Simulation summary

Compound	Symmetry	Case	Theory	Result	experiment
RhAsS4	C2/m, no. 12	valence-band holes	HSE06 + spin-orbit coupling	Seebeck coefficient at 300 K (doping 1e+18 per cm³) 608 μV/K; Seebeck coefficient at 300 K (doping 1e+19 per cm³) 410 μV/K; Seebeck coefficient at 300 K (doping 1e+20 per cm³) 218 μV/K; Seebeck coefficient at 300 K (doping 1e+21 per cm³) 71 μV/K	-
MgRh3B2	P6/mmm, no. 191	-	r2SCAN meta-GGA	absorption of a small sphere in water (400 to 700 nm) 19 μm²/μm³; absorption of a small sphere in water (700 to 1350 nm) 6.1 μm²/μm³	-
Li(O2)4	P2/m, no. 10	-	r2SCAN+rVV10	rms displacement along one axis at 298 K (Li) 0.169 Å; rms displacement along one axis at 298 K (O) 0.169 Å	-
CaTeO3	P21	-	HSE06 hybrid DFT	calculated least direct gap 4.42 eV; calculated band gap with spin-orbit coupling 4.41 eV	-
Be(0001) bonded to MgF2(100)	-	-	r2SCAN+rVV10 with HSE06 band edges	electron barrier 3.48 eV	-
CsRbPdC2	P3m1, no. 156	-	DFT-LDA	calculated smallest direct gap 1.675 eV	-
CaNi2O4	P2/c	at 600 K	r2SCAN+U	frequency below which heat is carried in 100 nm grains (50%) 84 cm-1; frequency below which heat is carried in 100 nm grains (90%) 256 cm-1	-
Mo12PtSi3	Pmmm	-	r2SCAN meta-GGA	reflectance (450 nm) 61 %; reflectance (550 nm) 62 %; reflectance (633 nm) 64 %; reflectance (650 nm) 64 %	-
Cd3SeF4	Cc, no. 9	-	HSE06 hybrid DFT	calculated band gap 2.87 eV	-
HfTaCr4	F-43m, no. 216	-	r2SCAN meta-GGA	plasma frequency 4.49 eV; rms Fermi velocity 4.57 ×10⁵ m/s; resistivity times mean free path 11.4 ×10⁻¹⁶ Ω m²	-
Ag3Sn	Amm2, no. 38	-	r2SCAN meta-GGA	energy of formation 0.04 eV/atom	Ag3Sn (ε, Pmmn): formation enthalpy = -16.7 kJ/mol (298 K, nominal composition Ag0.744Sn0.256, tin solution calorimetry)
MnFeI6	C2/m, no. 12	-	r2SCAN+U+rVV10	net moment 0.00 μB/atom	-
Nb3Mo2C	P4/nmm	no spin	r2SCAN meta-GGA	density 8.97 g/cm³; cohesive energy 6.66 eV/atom; states at Fermi level 0.516 per eV per atom	-
NaLiZnO2	P3m1, no. 156	under uniaxial strain of -2.4% in the [0001] direction	MACE-MPA-0 (machine-learned potential)	volume 11.1 Å³/atom	-
ReMnIr6	P4/mmm, no. 123	-	r2SCAN meta-GGA	states at the Fermi level 0.61 per eV per atom	-
CuNi2SbO6	P1, no. 1	-	r2SCAN+U	net moment 0.00 μB/atom	-